BaZnSe2 [I-42d, no. 122] by DFT-r2SCAN => unit-cell volume 451.0 Å³, number of formula units Z 4
Nb2RuMo [Pmmm, no. 47] by vdW-DF2 => unit-cell volume (Z = 1) 69.65 Å³
K2PdS2 [Immm, no. 71] by r2SCAN+rVV10 => unit-cell volume (Z = 2) 236.5 Å³
cubic cesium tribromogermanate [Pm-3m, no. 221] by DFT (LDA) => unit-cell volume 157.8 Å³, number of formula units Z 1
ZnInGaTeS3 [P1, no. 1] by MACE-MPA-0 (machine-learned potential) => unit-cell volume (Z = 1) 182.2 Å³
Cs2AgBiF6 [Fm-3m, no. 225] by optB86b-vdW => unit-cell volume (40 atoms) 824.0 Å³
P2O3S2 [R3] by DFT-r2SCAN => unit-cell volume (hexagonal axes) 723.2 Å³, number of atoms in the cell 42
Re2MoS5Se [Cm] by SCAN+rVV10 => unit-cell volume 332.3 Å³, number of atoms in the cell 18
Hf2GeN4 [P-3m1, no. 164] by TPSS => unit-cell volume 96.35 Å³, number of atoms in the cell 7
TaNi [P4/nmm, no. 129] by vdW-DF => unit-cell volume (4 atoms) 59.44 Å³
SrCoAl6 [P4/mmm] by DFT-PBEsol => unit-cell volume 149.1 Å³, number of atoms in the cell 8
Pb4Mg2Se5Te [P-3m1, no. 164] by vdW-DF3-opt2 => unit-cell volume 326.8 Å³, number of atoms in the cell 12
KLiMgTe2 [I-4m2, no. 119] by r2SCAN+rVV10 => unit-cell volume (10 atoms) 303.6 Å³
PbSi5N8 [I-4, no. 82] by DFT-PBEsol => unit-cell volume 299.5 Å³, number of atoms in the cell 28
La2Pt2Al [P4/mbm, no. 127] by DFT-r2SCAN => unit-cell volume (10 atoms) 238.0 Å³
In8P7As [Cm, no. 8] by DFT-PBEsol => unit-cell volume 828.3 Å³, number of formula units Z 2
Eu3Zn6As5P [P31m, no. 157] by MACE-MPA-0 (machine-learned potential) => unit-cell volume 325.8 Å³, number of formula units Z 1
defect chalcopyrite zinc selenogallate by DFT-PBEsol => unit-cell volume 331.1 Å³, number of atoms in the cell 14
Hf [Pm-3n] by OFR2 => unit-cell volume (8 atoms) 174.0 Å³
CsTaTeO6 [Imma] by DFT-PBE => unit-cell volume 569.2 Å³, number of formula units Z 4
MnO(OH) [Fdd2] by r2SCAN+U => unit-cell volume 544.6 Å³, number of atoms in the cell 64, volume per atom 8.510 Å³
Ti3V2N4 [C2/m, no. 12] by DFT-r2SCAN => unit-cell volume 179.5 Å³, number of atoms in the cell 18, volume per atom 9.970 Å³
YSc4InN6 [P-3m1, no. 164] by DFT-r2SCAN => unit-cell volume (Z = 1) 146.3 Å³
ScGa(BO3)2 [R-3, no. 148] by DFT-r2SCAN => unit-cell volume (hexagonal axes, 30 atoms) 278.4 Å³
Al4Se3Po2 [C2/m, no. 12] by DFT (LDA) => unit-cell volume 410.6 Å³, number of atoms in the cell 18, volume per atom 22.81 Å³
Ta3BeB5 [R32, no. 155] by DFT-r2SCAN => unit-cell volume (hexagonal axes) 251.9 Å³, number of formula units Z 3
Cs2AgPbBr6 [I4/m, no. 87] by DFT-r2SCAN => unit-cell volume (Z = 2) 715.9 Å³
Cs2Ni3Se4 [Fmmm, no. 69] by DFT-r2SCAN => unit-cell volume 979.2 Å³, number of atoms in the cell 36
fluorite-type SrCl2 [Fm-3m] by DFT-PBEsol => unit-cell volume 328.8 Å³, number of atoms in the cell 12, volume per atom 27.40 Å³
BaZnOSe [P3m1, no. 156] by DFT-HSE06 => unit-cell volume (4 atoms) 92.32 Å³, volume per atom 23.08 Å³
La3Bi2Te3 [P4/nmm, no. 129] by DFT-PBEsol => unit-cell volume (16 atoms) 512.2 Å³
Ru3Al5 [C2/m, no. 12] by PET-OMat-S (machine-learned potential) => unit-cell volume 224.6 Å³, number of atoms in the cell 16, volume per atom 14.04 Å³